First-principles data

ScHfZn2 (space group P4/mmm, #123) by DFT (r2SCAN) => states at the Fermi level per eV per atom of its element (Sc 3d) 1.00, states at the Fermi level per eV per atom of its element (Hf 5d) 1.30, states at the Fermi level per eV per atom of its element (Zn 3d) 0.018
BaSeF (space group C2/m, #12), (10-1) face, outermost layer Ba, subsurface Se, from the bulk band edges by hybrid DFT (HSE06) => surface electron affinity 1.66 eV
amorphous 66.7Ta2O5-33.3TiO2 (mol%) by r2SCAN+rVV10 (remark: a learned potential made the glass; this method failed its lab check; its conductivities tend to be low) => Allen-Feldman thermal conductivity at 300 K 0.687 W/(m K), thermal diffusivity at 300 K 0.311 mm²/s
ordered Mg0.625Cd0.125Zn0.25O (space group P4/mmm, #123) by MACE-MPA-0 (machine-learned potential) => volume 10.5 Å³ per atom
HfSn4S4Se6 (space group P3m1, #156), biaxial ε∥ = +2%, (0001) plane by optPBE-vdW => median energy of the optical transitions 3.652 eV, energy relative to the unstrained cell 7.343 meV/atom, mean in-plane stress, positive in tension 2.220 GPa
LiAlSe2 (space group Pna2_1, #33), hole carriers by HSE06+SOC => highest power factor over relaxation time (300 K) 6.7 ×10¹⁰ W/(m K² s), highest power factor over relaxation time (600 K) 15 ×10¹⁰ W/(m K² s), highest power factor over relaxation time (900 K) 19 ×10¹⁰ W/(m K² s)
Cs2ScInI6 (space group Fm-3m, #225) by DFT (r2SCAN) => r2SCAN gap without the coupling 1.87 eV
Gd2Cu(SeO3)4 (space group P2_1/c, #14) by DFT (r2SCAN) => energy above hull 0.0 meV/atom, cohesive energy 4.64 eV/atom, density 5.26 g/cm³